First-principles data

Formula, Symmetry, Case, Method, Remark, Formation energy for EF in the middle of the band gap [eV]
LiGaSi2O6 clinopyroxene, C2/c, "point defect V(Li), in the growth limit that most favours this defect", r2SCAN with HSE06 band edges, "further charges may be stable; The perfect crystal gains by a distortion that a defect or a carrier set off in another calculation, so it is probably unstable at 0 K, and these numbers are for the undistorted form", 0.25
scheelite ScVO4, -, "point defect Fe(Sc), in the growth limit that most favours this defect", r2SCAN with HSE06 band edges, further charges may be stable, 0.98
Ru2Ge3, Pbcn, "point defect V(Ge), 8d site (0.17, 0.07, 0.59), growth conditions most favorable to the defect", r2SCAN with HSE06 band edges, further charges may be stable, 0.97
Ga2TeS2, Cc, "point defect S(Ga), Wyck. 4a, frac. coords. 0 0.07 0, most defect-favoring growth limit", r2SCAN+rVV10 with HSE06 band edges, -, 2.74
Ba2MgBi2, Cmc21, "point defect H(i), in the growth limit that most favours this defect", r2SCAN+rVV10 with HSE06 band edges, -, 1.07
Cs2I4O11, P21/c, "S on O's site, site 4e at 0.4 0.03 0.61, in equilibrium with the phases into which the crystal would decompose", r2SCAN with HSE06 band edges, further charges may be stable, 8.04
Ba2WO3F4, Cc, "point defect N(O), Wyck. 4a, frac. coords. 0.37 0.06 0.79, most defect-favoring growth limit", r2SCAN with HSE06 band edges, further charges may be stable, 2.43
BaGa2Ge2O8, P21/c, "Dy on Ba's site, in the growth that favours it most", r2SCAN with HSE06 band edges, further charges may be stable, 0.90
In2GeS4, Pnma, "point defect H(i), in the growth limit that most favours this defect", r2SCAN with HSE06 band edges, -, 1.19
Cu2SnS3, Cc, "point defect N(S), Wyck. 4a, frac. coords. 0.37 0.09 0.12, most defect-favoring growth limit", r2SCAN with HSE06 band edges, further charges may be stable, 2.16
defect chalcopyrite ZnGa2Se4, I-4, "Mg on Ga's site, site 2c at 0 0.5 0.25, in the growth that favours it most", r2SCAN with HSE06 band edges, further charges may be stable, 0.37
BaThBr6, Pmma, "point defect V(Br), 2f position, fractional coordinates 0.25, 0.5, 0.04, optimal growth conditions for forming this defect", r2SCAN+rVV10 with HSE06 band edges, further charges may be stable, -0.69
La10Se19, P42/n, "N on Se's site, site 8g at 0.07 0.61 0.75, in the growth that favours it most", r2SCAN+rVV10 with HSE06 band edges, further charges may be stable, 2.96
MgZn3O4, Cm, "interstitial O, in the growth that favours it most", r2SCAN with HSE06 band edges, further charges may be stable, 2.65
CdI2-type HfS2, -, "point defect Dy(Hf), in the growth limit that most favours this defect", r2SCAN+rVV10 with HSE06 band edges, -, 0.79
cubic InP, F-43m, "point defect Fe(In), in the growth limit that most favours this defect", r2SCAN+rVV10 with HSE06 band edges, -, 1.63